Calculated properties

## RbSbS2 [C2/c]
r2SCAN+rVV10 results
volume of the conventional unit cell (Z = 4): 505.4 Å³

## NiPd3Ag [C2/c, #15]
hybrid DFT (HSE06) results
volume of the conventional unit cell: 302.1 Å³
number of atoms in the cell: 20
volume per atom: 15.11 Å³

## ScGaAl2O6 [P-3m1, #164]
DFT (r2SCAN) results
volume of the conventional unit cell (10 atoms): 99.27 Å³
volume per atom: 9.927 Å³

## Mo2Mn3Si [P63/mmc, #194]
DFT (r2SCAN) results
volume of the conventional unit cell: 155.5 Å³
number of formula units Z: 2

## SnCSi6 [R3m, #160]
GFN1-xTB (tight binding) results
volume of the conventional unit cell (hexagonal axes): 474.4 Å³
number of atoms in the cell: 24

## Nb3CSe3 [P21/m, #11]
DFT (r2SCAN) results
volume of the conventional unit cell: 252.4 Å³
number of atoms in the cell: 14

## VMnCoSi [F-43m, #216]
DFT (r2SCAN) results
volume of the conventional unit cell (16 atoms): 177.6 Å³

## SrTi2SnO6 [P4/mmm, #123]
DFT (PBEsol) results
volume of the conventional unit cell: 118.6 Å³
number of formula units Z: 1

## CuInO2 [R3m, #160]
PET-OMAD-S (machine-learned potential) results
volume of the conventional unit cell (hexagonal axes): 161.7 Å³
number of atoms in the cell: 12

## AgScInAl [Pmmm]
DFT (PBEsol) results
volume of the conventional unit cell (4 atoms): 75.25 Å³

## C7H14Cl2O3 [Pmn21]
r2SCAN+rVV10 results
volume of the conventional unit cell (52 atoms): 497.1 Å³
volume per atom: 9.560 Å³

## LiMn2Pd3 [P2/m]
DFT (r2SCAN) results
volume of the conventional unit cell (6 atoms): 86.28 Å³

## InSn2Br4Cl [I4/mcm]
DFT (r2SCAN) results
volume of the conventional unit cell (32 atoms): 988.2 Å³
volume per atom: 30.88 Å³

## CePa3C4 [P4/mmm]
r2SCAN+rVV10 results
volume of the conventional unit cell: 132.4 Å³
number of formula units Z: 1
volume per atom: 16.55 Å³

## Ti4Pt4SiGe3 [P-43m, #215]
DFT (PBEsol) results
volume of the conventional unit cell: 205.4 Å³
number of atoms in the cell: 12
volume per atom: 17.11 Å³

## RuC [Immm, #71]
DFT (r2SCAN) results
volume of the conventional unit cell: 85.13 Å³
number of atoms in the cell: 8

## C15H9NO6 [P21/m, #11]
r2SCAN+rVV10 results
volume of the conventional unit cell: 639.2 Å³
number of formula units Z: 2
volume per atom: 10.31 Å³

## MoCu3 [Pm-3m, #221]
DFT (PBEsol) results
remark: not the ground state
volume of the conventional unit cell (4 atoms): 50.83 Å³
volume per atom: 12.71 Å³

## CsAu2 [P6/mmm, #191]
PET-MAD-S 1.6 (machine-learned potential) results
volume of the conventional unit cell: 99.92 Å³
number of formula units Z: 1

## Cd3Mg2SSe4 [R3m, #160]
DFT (r2SCAN) results
volume of the conventional unit cell (hexagonal axes): 813.4 Å³
number of formula units Z: 3

## ZrGe2SiO8 [Cmm2, #35]
SevenNet-l3i5+D3(BJ) (machine-learned potential) results
volume of the conventional unit cell (Z = 2): 240.8 Å³

## Pb2SeTe [P3m1, #156]
DFT (r2SCAN) results
volume of the conventional unit cell: 160.2 Å³
number of atoms in the cell: 4

## MgFe2CrO6 [Ima2, #46]
DFT (r2SCAN) results
volume of the conventional unit cell (80 atoms): 851.2 Å³
volume per atom: 10.64 Å³

## MgBeMn4Se6 [P3m1, #156]
DFT (PBEsol) results
volume of the conventional unit cell (Z = 1): 282.6 Å³